With DD-RSH-CAM, we obtain for Li_Be in Zn3BeS4 (I-42m) a transition level above valence band (+1/-1) of 0.69 eV and a transition level below conduction band (+1/-1) of 3.99 eV.
Calculations on Tl3AsS3 (R3m) with r2SCAN and r2SCAN+rVV10 (remark: signs depend on the cell's orientation) yield an ions' part of the Pockels coefficient (r51) of 2.53 pm/V, an ions' part of the Pockels coefficient (r13) of 0.91 pm/V, an ions' part of the Pockels coefficient (r33) of 2.39 pm/V and an ions' part of the Pockels coefficient (r22) of -0.95 pm/V.